First-principles data

When WNb5 (space group Cmmm) is calculated with DFT-HSE06, the lowest ω_opt(Γ) (< 0 if imaginary) is 144.3 cm⁻¹.
When Mg2Sr3BaSb4 (space group Cm) is calculated with DFT-r2SCAN, the V/N is 35.6 Å³/atom.
When Pd13Ni3Te2 (space group C2/m) is calculated with DFT-PBEsol, the bulk elastic modulus is 184 GPa.
We ran DFT-r2SCAN on TaZrC (space group C2/m) and found that its average QTAIM atomic volume of Zr is 14.4 Å^3, its average QTAIM atomic volume of Ta is 19.1 Å^3 and its average QTAIM atomic volume of C is 12.6 Å^3.
We ran DFT-r2SCAN on SrNi3B (space group Imma) and found that its main component Vzz of the EFG tensor at Sr is 1.53 ×10²¹ V/m², its η of the EFG at Sr is 0.99, its magnitude of the Sr quadrupole coupling constant is 11.3 MHz, its highest Sr NQR frequency is 1.72 MHz, its main component Vzz of the EFG tensor at B is -0.98 ×10²¹ V/m² and its η of the EFG at B is 0.47.
We ran DFT-r2SCAN on Rh4Si3As (space group Pm) and found that its average Bader charge of Rh is -0.65 e, its average Bader charge of Si is 0.83 e and its average Bader charge of As is 0.08 e.
When CdAsP (space group I212121) is calculated with DFT-r2SCAN (remark: signs depend on the cell's orientation), the electro-optic coefficient r63 is 0.56 pm/V, the electro-optic coefficient r41 is 0.23 pm/V and the electro-optic coefficient r52 is 0.03 pm/V.
When HgCd5SSe5 (space group R3) is calculated with Stillinger-Weber (force field), the lowest ω_opt(Γ) (< 0 if imaginary) is 69.50 cm⁻¹.
We ran DFT-r2SCAN on Ni2Ba2As2N (space group C2/m) and found that its shortest Ni–N bond length is 1.79 Å, its shortest Ni–As bond length is 2.38 Å and its shortest Ba–N bond length is 2.82 Å.
We ran SCAN on Mg5STeSe3 (space group Cm) (remark: doubtful: it includes the strain energy of another functional's geometry) and found that its ΔHf is -1.38 eV atom⁻¹.
We ran DFT-HSE06 on indium sulfide bromide (space group P3m1) and found that its theoretical minimum direct band gap is 3.31 eV and its theoretical Eg (with SOC) is 3.22 eV.
We ran vdW-DF-cx on ZnRu2V (space group P4/mmm) and found that its DOS near EF (about ±0.2 eV) is 0.693 states/eV per atom and its ⟨vF⟩ is 3.506 10⁵ m/s.
We ran DFT-HSE06 on Li2Ni3P4O14 (space group P21/c) and found that its theoretical VBM–CBM gap is 5.57 eV.
When CaIrGa3 (space group I4mm) is calculated with DFT-PBEsol, the second-order elastic constant C33 is 142.2 GPa, the second-order elastic constant C44 is 26.65 GPa, the polarization-averaged intraband plasma energy is 5.540 eV, the basal-plane Drude plasma energy ħω_p is 5.777 eV, the bare c-axis plasma frequency ωp,c is 5.035 eV and the ⟨ρλ⟩ (orientational average) is 11.34 10⁻¹⁶ Ω m².
When NiMgCs2Cl6 (space group P-3m1) is calculated with r2SCAN+U+rVV10, the separation of the two highest valence bands in the VBM spin channel is 0.06 eV.
We ran DFT-r2SCAN on YBiCu2O2Se2 (space group P4mm) and found that its bulk elastic modulus is 88 GPa.
When YB4 (space group P4/mbm) is calculated with DFT-r2SCAN, the ħω_p,a is 2.9 eV and the c-axis plasma frequency is 4.2 eV.
We ran DFT-r2SCAN on SnIn3Rh2Ca2 (space group Cm) and found that its interband contribution to ε2 at 3 eV is 10 and its interband contribution to ε2 at 5 eV is 6.4.
When V3Se (space group I-42m) is calculated with DFT-r2SCAN, the theoretical VBM–CBM gap is 0.00 eV.
We ran DFT-r2SCAN on AlInSb2 (space group R3m) and found that its V/N is 32.2 Å³/atom.
We ran r2SCAN+rVV10 on hexagonal Tm(0001) covered by cubic MgAg(111) and found that its work of separation per unit area is 2.46 J m-2, its shortest interatomic distance across the interface is 2.69 Å and its contact potential Vc is 0.50 eV.
We ran r2SCAN+rVV10 on cubic Rb2SnCl6(111) covered by cubic ZrO2(111) and found that its work of separation per unit area is 0.35 J m-2, its shortest interatomic distance across the interface is 3.28 Å and its interface dipole potential step ΔV is 0.73 eV.
We ran DFT-r2SCAN on Pt2Ni5 (space group C2/m) and found that its Ni 3d orbital occupancy per atom is 8.8, its mean energy of the filled nickel 3d states measured from the Fermi level is -2.20 eV, its Pt 5d orbital occupancy per atom is 9.0 and its mean energy of the filled platinum 5d states measured from the Fermi level is -3.95 eV.
We ran r2SCAN+rVV10 on V2NiS6 (space group C2/m) and found that its resistivity × MFP, worst axis is 673 ×10⁻¹⁶ Ω m².
We ran DFT-r2SCAN on AlGaRuNi (space group Pmmm) and found that its main component Vzz of the EFG tensor at Ni is 0.70 ×10²¹ V/m², its η of the EFG at Ni is 0.65, its magnitude of the Ni quadrupole coupling constant is 2.75 MHz, its highest Ni NQR frequency is 1.47 MHz, its main component Vzz of the EFG tensor at Ru is 1.44 ×10²¹ V/m² and its η of the EFG at Ru is 0.38.
When NbPbRbO4 (space group P21/m) is calculated with r2SCAN shifted to the HSE06 gap, the long-wavelength refractive index is 1.83, the electronic dielectric constant is 3.33, the RI at 589 nm is 1.87, the static electronic birefringence is 0.069, the Δn at 589 nm is 0.078 and the Abbe number is 28.
When V3FeRh2 (space group Cmmm) is calculated with DFT-r2SCAN, the V 3d projected DOS at the Fermi level (states/eV per V atom) is 1.16, the Fe 3d projected DOS at the Fermi level (states/eV per Fe atom) is 0.66 and the Rh 4d projected DOS at the Fermi level (states/eV per Rh atom) is 0.49.
We ran r2SCAN+rVV10 on Mn2IrS6 (space group P-1) and found that its electron affinity (EA) of a single layer is 5.58 eV, its geometric thickness of one layer (without vdW radii) is 2.83 Å, its interlayer distance in the bulk crystal is 5.75 Å and its shortest distance between atoms in adjacent layers is 3.59 Å.
We ran r2SCAN+U on PdNiBeO4 (space group Imma) and found that its convex hull distance ΔE_hull is 101 meV atom⁻¹ and its crystallographic density Dx is 6.07 g cm⁻³.
We ran DFT-r2SCAN on NiZrP2 (space group P4/nmm) and found that its resistivity ρ at 300 K is 27.0 μΩ cm.
When TlCrGeSeS3 (space group R-3) (elements: metals) is calculated with DFT-r2SCAN (remark: relaxed again into space group P-1), the formation energy of the most stable exchange antisite pair is 1.88 eV.
We ran r2SCAN+SOC on ZnSrPF (space group P4/nmm) (remark: The undoped crystal's own electrons and holes change the coefficient by 10 μV/K or more up to 10¹⁸ per cm³ at 900 K, and the second set's often at heavier doping and lower temperature too. Those values hang on the gap, and on giving electrons and holes the same relaxation time. r2SCAN usually makes a gap too narrow. HSE06 gives these bands a gap of 1.69 eV) and found that its intrinsic Seebeck coefficient at 600 K with DOS scattering is -943 μV/K and its intrinsic Seebeck coefficient at 900 K with DOS scattering is -628 μV/K.